{"formula": "Ba1 Ca1 Mg1 Sb2", "sg": "Cmc2_1", "case": "n-type carriers", "xc": "HSE06 + spin-orbit coupling", "Seebeck coefficient S at T = 300 K and doping concentration 1e+18 cm⁻³ [μV K⁻¹]": -374, "Seebeck coefficient S at T = 300 K and doping concentration 1e+19 cm⁻³ [μV K⁻¹]": -186, "Seebeck coefficient S at T = 300 K and doping concentration 1e+20 cm⁻³ [μV K⁻¹]": -56}
{"formula": "Bi1 C1 Sc3", "sg": "Pm-3m", "xc": "DFT-r2SCAN", "unscreened Drude plasma energy [eV]": 4.18, "lowest plasmon energy [eV]": 14.16, "solar absorptivity of the opaque material [%]": 53, "visible light transmission (VLT) through a 10 nm film [%]": 45, "mean interband ε″ (800–2500 nm)": 19}
{"formula": "Ba2 S3 Y1", "sg": "C2/m", "xc": "r2SCAN+rVV10", "mean Ba on-site force constant [N/m]": 85, "mean Y on-site force constant [N/m]": 94, "mean S on-site force constant [N/m]": 89}
{"formula": "Hf1 O6 Pt1 Sr2", "sg": "C2/m", "xc": "DFT-r2SCAN", "V/N [A^3/atom]": 13}
{"formula": "diamond (carbon)", "case": "interstitial silver, growth conditions giving the lowest defect formation energy", "xc": "r2SCAN with HSE06 band edges", "defect formation energy at the valence band maximum (q = +1) [eV]": 23.44, "defect formation energy at the valence band maximum (q = 0) [eV]": 26.06}
{"formula": "TlCa2AcSe4", "sg": "P2/m", "xc": "DFT-HSE06", "calculated lowest direct bandgap [eV]": 1.93, "calculated band gap with SOC [eV]": 1.24, "calculated minimum direct band gap with spin-orbit coupling [eV]": 1.93}
{"formula": "Sr2MnUS5", "sg": "Cmc21", "xc": "DFT-r2SCAN", "magnetic moment [Bohr magnetons per atom]": 0.0}
{"formula": "Bi1 Ca2 O6 V1", "sg": "Cmc2_1", "xc": "DFT-r2SCAN", "mean Ca on-site force constant [N/m]": 122, "mean Bi on-site force constant [N/m]": 246, "mean V on-site force constant [N/m]": 811, "mean O on-site force constant [N/m]": 203}